Calculations on La3Fe6SiGe2 (No. 12) with GGA-PBEsol (remark: doubtful: it relaxed to a cell whose proportions differ from the given one's by over 8%) yield a volume of the unit cell of 435.4 Å³ and a number of formula units Z of 2.
With PET-OMat-S (machine-learned potential), we obtain for NaIBr2 (C2/m) a unit cell volume (Z = 2) of 317.9 Å³.
Calculations on AuBiO2 (P63/mmc) with MACE-MPA-0 (machine-learned potential) yield a conventional cell volume (8 atoms) of 149.8 Å³ and a volume per atom of 18.73 Å³.
With HISS, we obtain for V3Ag2 (No. 139) a unit-cell volume of 149.4 Å³ and a number of formula units Z of 2.